Computed values

[optB88-vdW] tetragonal Pd₅Pb₇ intermetallic (I4mm, No. 107) (remark: doubtful: it includes the strain energy of another functional's geometry): formation energy from the elements = -0.18 eV per atom
[DFT-PBEsol] InB3N2Sb2 (P-4m2): formation energy from the elements = 0.53 eV per atom
[DFT (r2SCAN)] orthorhombic InGa₃PBi₃ (Amm2, No. 38): formation energy from the elements = -0.01 eV per atom
[r²SCAN+rVV10] orthorhombic Y₂InBi intermetallic (Cmcm, No. 63): formation energy from the elements = -0.86 eV per atom